First-principles data

Within r2SCAN meta-GGA, LaFeC [C2/m] is found to have an EFG tensor eigenvalue V<sub>zz</sub> for La of -13.1 ×10²¹ V/m², a lanthanum electric field gradient (EFG) asymmetry parameter of 0.67, a size of the La NMR quadrupolar coupling C<sub>Q</sub> of 65.2 MHz, a highest pure quadrupole resonance frequency of lanthanum of 13.3 MHz, an EFG tensor eigenvalue V<sub>zz</sub> for Fe of -7.78 ×10²¹ V/m² and an iron electric field gradient (EFG) asymmetry parameter of 0.77.

SrBi<sub>4</sub>S<sub>7</sub> [Cm] was studied in r2SCAN+rVV10, where its EFG tensor eigenvalue V<sub>zz</sub> for Sr equals -4.28 ×10²¹ V/m², its strontium electric field gradient (EFG) asymmetry parameter equals 0.38, its size of the Sr NMR quadrupolar coupling C<sub>Q</sub> equals 31.6 MHz and its highest pure quadrupole resonance frequency of strontium equals 5.20 MHz.

La<sub>2</sub>Ni<sub>4</sub>PdGe<sub>3</sub> [P-4m2] was studied in r2SCAN meta-GGA, where its EFG tensor eigenvalue V<sub>zz</sub> for La equals -3.14 ×10²¹ V/m², its lanthanum electric field gradient (EFG) asymmetry parameter equals 0.61, its size of the La NMR quadrupolar coupling C<sub>Q</sub> equals 15.6 MHz, its highest pure quadrupole resonance frequency of lanthanum equals 3.22 MHz, its EFG tensor eigenvalue V<sub>zz</sub> for Pd equals 5.00 ×10²¹ V/m² and its palladium electric field gradient (EFG) asymmetry parameter equals 0.00.

Within r2SCAN+rVV10, C<sub>16</sub>H<sub>14</sub>IN<sub>3</sub>O<sub>2</sub> [P1] is found to have an EFG tensor eigenvalue V<sub>zz</sub> for I of 106 ×10²¹ V/m², an iodine electric field gradient (EFG) asymmetry parameter of 0.07, a size of the I NMR quadrupolar coupling C<sub>Q</sub> of 1760 MHz and a highest pure quadrupole resonance frequency of iodine of 527 MHz.

Within r2SCAN meta-GGA, CaTa<sub>2</sub>Rh<sub>3</sub> [P4/mmm] is found to have an EFG tensor eigenvalue V<sub>zz</sub> for Ca of -4.56 ×10²¹ V/m², a calcium electric field gradient (EFG) asymmetry parameter of 0.00, a size of the Ca NMR quadrupolar coupling C<sub>Q</sub> of 4.50 MHz, a highest pure quadrupole resonance frequency of calcium of 0.964 MHz, an EFG tensor eigenvalue V<sub>zz</sub> for Ta of 8.20 ×10²¹ V/m² and a tantalum electric field gradient (EFG) asymmetry parameter of 0.00.

Y<sub>3</sub>Rh<sub>2</sub>Ge<sub>3</sub> [Cmcm] was studied in r2SCAN meta-GGA, where its EFG tensor eigenvalue V<sub>zz</sub> for Rh equals 8.55 ×10²¹ V/m² and its rhodium electric field gradient (EFG) asymmetry parameter equals 0.06.

Within r2SCAN meta-GGA, Sc<sub>9</sub>Zr<sub>4</sub>Al<sub>11</sub> [Cmmm] is found to have an EFG tensor eigenvalue V<sub>zz</sub> for Zr of -2.79 ×10²¹ V/m², a zirconium electric field gradient (EFG) asymmetry parameter of 0.70, a size of the Zr NMR quadrupolar coupling C<sub>Q</sub> of 11.9 MHz and a highest pure quadrupole resonance frequency of zirconium of 3.29 MHz.

Li2AgUSe4 [P2/m] was studied in r2SCAN meta-GGA, where its EFG tensor eigenvalue V<sub>zz</sub> for Ag equals 1.67 ×10²¹ V/m² and its silver electric field gradient (EFG) asymmetry parameter equals 0.57.

Ca<sub>2</sub>YMoO<sub>6</sub> [P2<sub>1</sub>/c] was studied in r2SCAN+U, where its EFG tensor eigenvalue V<sub>zz</sub> for Mo equals 7.30 ×10²¹ V/m², its molybdenum electric field gradient (EFG) asymmetry parameter equals 0.29, its size of the Mo NMR quadrupolar coupling C<sub>Q</sub> equals 3.88 MHz and its highest pure quadrupole resonance frequency of molybdenum equals 1.15 MHz.

KNa3Zn2Ge2 [Pm] was studied in r2SCAN meta-GGA, where its EFG tensor eigenvalue V<sub>zz</sub> for K equals -1.37 ×10²¹ V/m², its potassium electric field gradient (EFG) asymmetry parameter equals 0.37, its size of the K NMR quadrupolar coupling C<sub>Q</sub> equals 2.00 MHz, its highest pure quadrupole resonance frequency of potassium equals 1.02 MHz and its EFG tensor eigenvalue V<sub>zz</sub> for Zn equals -13.6 ×10²¹ V/m².

Nd<sub>3</sub>Cu<sub>3</sub>Sb<sub>4</sub> [I-43d] was studied in r2SCAN meta-GGA, where its EFG tensor eigenvalue V<sub>zz</sub> for Cu equals -0.149 ×10²¹ V/m², its copper electric field gradient (EFG) asymmetry parameter equals 0.00, its size of the Cu NMR quadrupolar coupling C<sub>Q</sub> equals 0.793 MHz, its highest pure quadrupole resonance frequency of copper equals 0.397 MHz, its EFG tensor eigenvalue V<sub>zz</sub> for Sb equals -17.7 ×10²¹ V/m² and its antimony electric field gradient (EFG) asymmetry parameter equals 0.00.

Ca<sub>8</sub>In<sub>2</sub>SiN<sub>4</sub> [Ibam] was studied in r2SCAN meta-GGA, where its EFG tensor eigenvalue V<sub>zz</sub> for N equals 0.50 ×10²¹ V/m², its nitrogen electric field gradient (EFG) asymmetry parameter equals 0.50, its size of the N NMR quadrupolar coupling C<sub>Q</sub> equals 0.246 MHz and its highest pure quadrupole resonance frequency of nitrogen equals 0.215 MHz.

Within r2SCAN meta-GGA, spinel MgGa2O4 [Fd-3m] is found to have an EFG tensor eigenvalue V<sub>zz</sub> for Mg of 0.00 ×10²¹ V/m², an EFG tensor eigenvalue V<sub>zz</sub> for Ga of -2.11 ×10²¹ V/m², a gallium electric field gradient (EFG) asymmetry parameter of 0.00, a size of the Ga NMR quadrupolar coupling C<sub>Q</sub> of 8.71 MHz, a highest pure quadrupole resonance frequency of gallium of 4.36 MHz and an EFG tensor eigenvalue V<sub>zz</sub> for O of -1.75 ×10²¹ V/m².

Sr<sub>5</sub>O<sub>4</sub> [I4/m] was studied in r2SCAN meta-GGA, where its EFG tensor eigenvalue V<sub>zz</sub> for O equals -0.70 ×10²¹ V/m², its oxygen electric field gradient (EFG) asymmetry parameter equals 0.66, its size of the O NMR quadrupolar coupling C<sub>Q</sub> equals 0.435 MHz and its highest pure quadrupole resonance frequency of oxygen equals 0.122 MHz.

Y3Ni4Zn4 [Immm] was studied in r2SCAN meta-GGA, where its EFG tensor eigenvalue V<sub>zz</sub> for Zn equals -3.33 ×10²¹ V/m², its zinc electric field gradient (EFG) asymmetry parameter equals 0.17, its size of the Zn NMR quadrupolar coupling C<sub>Q</sub> equals 9.83 MHz and its highest pure quadrupole resonance frequency of zinc equals 2.93 MHz.

Ba<sub>4</sub>YPt<sub>3</sub>O<sub>12</sub> [C2/m] was studied in r2SCAN meta-GGA, where its EFG tensor eigenvalue V<sub>zz</sub> for Y equals -1.51 ×10²¹ V/m² and its yttrium electric field gradient (EFG) asymmetry parameter equals 0.06.